Computed values

Crystal & Symmetry & Functional & Magnetic anisotropy constant [MJ/m³] & Magnetic anisotropy energy [meV per magnetic atom] \\
\hline
triclinic TlMnB$_{2}$O$_{6}$ & P$\bar{1}$, No. 2 & r2SCAN+SOC & 1.04 & 0.67 \\